DFT results

GeS (P212121) / DFT (r2SCAN) / maximum polar LO phonon wavenumber: 333 cm^-1
GaCr2TiC2 (P63/mmc, no. 194), double counting: fixed, bands: pbesol, kelvin: 600 / PBEsol+DMFT at 600 K with a fixed double counting / smaller of the magnetic-ion shares of the valence and conduction band edge states in DMFT, taken as 0 when no gap exists or a wide band sets it: 0.00 %